Calculated properties

crystal	symmetry	method	result
Hg2SeCl2	I-4m2	r2SCAN	unit cell volume (10 atoms) 290.7 Å³
Cu5NiAl2	Pn-3m	EAM (force field)	unit cell volume 209.9 Å³; number of formula units Z 2
In4GaAlN6	Cm	r2SCAN	unit cell volume 332.3 Å³; number of formula units Z 2; volume per atom 13.84 Å³
B2 LiHg	-	r2SCAN	unit cell volume (2 atoms) 36.56 Å³
ZnTiN2	I-42d	r2SCAN	unit cell volume (Z = 4) 191.2 Å³; volume per atom 11.95 Å³
Hf3PdN	Cmcm	r2SCAN	unit cell volume 328.8 Å³; number of formula units Z 4
NaFePd2O6	P21/m	r2SCAN+U	unit cell volume (20 atoms) 263.2 Å³
ScZn4Ga2	P2/m	PET-OMat-S (machine-learned potential)	unit cell volume 117.2 Å³; number of formula units Z 1
In2NP	R3m	MACE-MPA-0 (machine-learned potential)	unit cell volume (hexagonal axes, Z = 3) 247.7 Å³; volume per atom 20.64 Å³
Cu3Zn	Pm-3m	SevenNet-l3i5 (machine-learned potential)	unit cell volume 49.36 Å³; number of formula units Z 1
ZrGa2-type TiAl2	-	r2SCAN+rVV10	unit cell volume 187.7 Å³; number of atoms in the cell 12
LaScAlN3	P3m1	PBEsol	unit cell volume 73.28 Å³; number of formula units Z 1
Pd6MnNiS8	P2/m	r2SCAN	unit cell volume 275.3 Å³; number of atoms in the cell 16
B3P2As	Cmc21	r2SCAN	unit cell volume 295.1 Å³; number of atoms in the cell 24; volume per atom 12.30 Å³
CaSmMgNbO6	Pc	r2SCAN	unit cell volume (20 atoms) 239.8 Å³; volume per atom 11.99 Å³
Sr4SeS3	C2/m	r2SCAN+rVV10	unit cell volume 447.8 Å³; number of formula units Z 2